| Crystal | Space group | System | Method | Remark | Result |
|---|---|---|---|---|---|
| Pd₃PtS₄ | P4₂/m | mobile electrons | HSE06+SOC | - | max. power factor/τ (Seebeck magnitude ≥ 100 μV/K, T = 300 K) 3.6 ×10¹⁰ W/(m K² s); max. power factor/τ (Seebeck magnitude ≥ 100 μV/K, T = 600 K) 18 ×10¹⁰ W/(m K² s) |
| double perovskite NaLa₂IrO₆ (001) | - | top layer 1.5 O (out of 2 O), then NaIr, from the bulk band edges | r2SCAN | - | surface electron affinity χ 4.2 eV |
| TmPdSn | P6̄2m | - | r2SCAN | - | ε2^inter(3 eV) 16; ε2^inter(5 eV) 7.1 |
| Nb₂MoAl₃N₆ | P3m1 | neutral Nb-on-Al antisite (site 1 of 3), cell size N_atoms = 48 | r2SCAN | - | average outward displacement of the defect's nearest neighbors 0.095 Å; largest displacement magnitude among host-lattice atoms 0.158 Å |
| YPtGe₂ | Cmcm | - | r2SCAN | - | modulus of rigidity (G) 32.6 GPa; Young's modulus 89.3 GPa; Poisson's ratio ν 0.37; crystal density 9.10 g/cm3; bulk modulus under hydrostatic loading 110 GPa; universal anisotropy index A^U 0.81 |
| YFeCoP₂ | I4̄m2 | - | r2SCAN | - | B0 136 GPa |
| URuSb₂ (101) | P4/nmm | top layer Sb, then RuSb | r2SCAN | - | workfunction 4.4 eV |
| Mn2Co2Ni2InGa | P-4m2 | - | r2SCAN | - | Ga-4p N(EF) per eV per Ga atom 0.20 |
| C15H14F3N3O3 | P-1 | - | r²SCAN+rVV10 | - | distance to the convex hull 363 meV/atom; atomisation energy per atom 4.87 eV per atom; crystal density 1.56 g/cm3 |
| potassium tantalate/silver niobate interface grown on KTa₀.₇₅Nb₀.₂₅O₃(001) | - | - | a dielectric-dependent hybrid+SOC | this method failed a lab check: barrier for electrons | conduction band offset Ec(AgNbO₃) − Ec(KTaO₃) -0.678 eV |
| MgGa2SnN4 | I-42m | - | r²SCAN+D3(BJ)-ATM | - | hole eff. mass (directional harmonic avg.) 0.429 m0 |
| Li₁₂As₂BiP | Imm2 | - | r²SCAN+D4 | doubtful | hole eff. mass (directional harmonic avg.) 0.414 m0 |